With DFT-PBE, we obtain for Ag2HgSnS4 (space group I-4, No. 82) a cell volume V of 407.0 Å³ and a number of formula units Z of 2.

Calculations on CsMgSb (space group P4/nmm, No. 129) with PET-OMAD-S (machine-learned potential) yield a volume of the unit cell of 211.0 Å³ and a number of formula units Z of 2.

Calculations on Ni4B3 (space group Pnma) with RPBE yield a unit-cell volume (Z = 4) of 241.1 Å³.

With DFT-PBE, we obtain for Sc3Mn3B (space group Fd-3m, No. 227) a cell volume V of 1847 Å³ and a number of formula units Z of 16.

Calculations on HfZrNi4Si4 (space group Cmmm, No. 65) with PET-OMAD-S (machine-learned potential) yield a unit cell volume of 266.8 Å³ and a number of atoms in the cell of 20.

With r2SCAN+SOC, we obtain for Sr2Zn4AlInSi2 (space group C2, No. 5) a volume of the conventional unit cell of 407.3 Å³ and a number of formula units Z of 2.

Calculations on ordered Zn0.75Cd0.25Se (space group P-43m, No. 215) with PBE+D3(BJ) yield a cell volume V of 191.7 Å³ and a number of atoms in the cell of 8.

With DFT-r2SCAN, we obtain for ZrTiS2 (space group Pmma) a unit cell volume of 130.8 Å³ and a number of atoms in the cell of 8.

With r2SCAN+U, we obtain for K4CuNp3O12 (space group I4/mmm) a volume of the conventional unit cell of 591.2 Å³ and a number of formula units Z of 2.

Calculations on BaHfN2 (space group R3m) with MACE-MPA-0 (machine-learned potential) yield a unit cell volume (hexagonal axes, Z = 3) of 242.5 Å³ and a volume per atom of 20.21 Å³.

Calculations on LuYMg2O4F2 (space group R3m, No. 160) with HSE06+D3 yield a unit cell volume (hexagonal axes, 30 atoms) of 372.6 Å³.

Calculations on cadmium chloride (space group P42/mnm, No. 136) with PET-OMat-S (machine-learned potential) yield a volume of the conventional unit cell of 159.6 Å³, a number of formula units Z of 2 and a volume per atom of 26.60 Å³.

With MEAM (force field), we obtain for NiFe (space group Pmmn) a unit cell volume of 45.98 Å³, a number of formula units Z of 2 and a volume per atom of 11.50 Å³.

Calculations on Nb6PtGe (space group Pm-3, No. 200) with DFT-r2SCAN yield a cell volume (Z = 1) of 137.5 Å³.

Calculations on Zr3CrSe6 (space group R-3, No. 148) with DFT-r2SCAN yield a unit cell volume (hexagonal axes) of 701.1 Å³, a number of atoms in the cell of 30 and a volume per atom of 23.37 Å³.

Calculations on CsSmCdSe3 (space group Cmcm, No. 63) with vdW-DF3-opt2 yield a unit cell volume of 756.5 Å³ and a number of atoms in the cell of 24.

Calculations on SnMo7(P2O7)8 (space group P-1, No. 2) with r2SCAN+U yield a cell volume of 1040 Å³ and a number of atoms in the cell of 80.

Calculations on BaZrN2 (space group P4/nmm, No. 129) with DFT-HSE06 yield a cell volume (Z = 2) of 144.7 Å³.

Calculations on Ca2ZnWO6 (space group I4/m, No. 87) with PET-MAD-S 1.6 (machine-learned potential) yield a conventional cell volume of 233.6 Å³ and a number of formula units Z of 2.

With DFT-r2SCAN, we obtain for Y3Pd2Au3 (space group P4/mmm, No. 123) a unit-cell volume of 165.2 Å³, a number of formula units Z of 1 and a volume per atom of 20.65 Å³.

Calculations on GeSiO4 (space group I41md) with DFT-r2SCAN yield a conventional cell volume (24 atoms) of 205.5 Å³ and a volume per atom of 8.563 Å³.

Calculations on Rb2AuCuSe2 (space group C2/m, No. 12) with DFT-r2SCAN yield a volume of the conventional unit cell of 412.1 Å³, a number of formula units Z of 2 and a volume per atom of 34.34 Å³.

With RPBE, we obtain for Pb2HfTiO6 (space group P4/mmm) a unit cell volume of 138.1 Å³ and a number of formula units Z of 1.

With PET-MAD-S 1.6 (machine-learned potential), we obtain for BaScS2F (space group P4/mmm, No. 123) a cell volume V of 108.6 Å³ and a number of atoms in the cell of 5.

With DFT-PBEsol, we obtain for Li2ZrP2 (space group P-3m1, No. 164) a unit cell volume of 82.58 Å³ and a number of atoms in the cell of 5.

Calculations on lithium manganese silicate (space group I-4, No. 82) with r2SCAN+U yield a volume of the conventional unit cell (16 atoms) of 170.2 Å³.

With PET-MAD-S 1.6 (machine-learned potential), we obtain for titanium monosilicide (space group Cmmm, No. 65) a unit cell volume of 58.07 Å³, a number of formula units Z of 2 and a volume per atom of 14.52 Å³.

Calculations on Sn2TiSe5Te (space group P3m1, No. 156) with rev-vdW-DF2 yield a unit-cell volume (9 atoms) of 231.4 Å³.

With DFT-r2SCAN, we obtain for Ba3SrMg (space group C2/m) a unit cell volume (Z = 4) of 1095 Å³.

With rVV10, we obtain for TaWS3Se (space group P3m1, No. 156) a unit cell volume of 120.2 Å³ and a number of atoms in the cell of 6.

With DFT-r2SCAN, we obtain for Sr21In8Pb7 (space group Fm-3m, No. 225) a volume of the unit cell of 5416 Å³, a number of formula units Z of 4 and a volume per atom of 37.61 Å³.

With DFT-PBE, we obtain for ScAl3O6 (space group P-3m1, No. 164) a unit-cell volume (10 atoms) of 99.75 Å³.